r2SCAN with HSE06 band edges predicts that V3B2 on CdSe(000-1) (remark: this method failed its lab check) has an electron barrier of -0.09 eV and a hole barrier of 1.51 eV.

r2SCAN with HSE06 band edges gives Rh2Si on Si(001), with segregated As (remark: this method failed its lab check) an electron barrier of 0.43 eV and a hole barrier of 0.69 eV.

r2SCAN+rVV10 with HSE06 band edges predicts that the orthorhombic CaAg(001)/cubic AlP(110) contact (remark: this method failed a lab check: a barrier's change between two metals on one substrate) has an electron barrier of 0.75 eV and a hole barrier of 1.52 eV.

r2SCAN with hybrid band edges predicts that a GaN channel with an a-Ge<sub>0.8</sub>Ga<sub>0.2</sub>O<sub>1.9</sub> dielectric (remark: a learned potential made the glass; this method failed a lab check: barrier for electrons) has an electron barrier of 1.262 eV.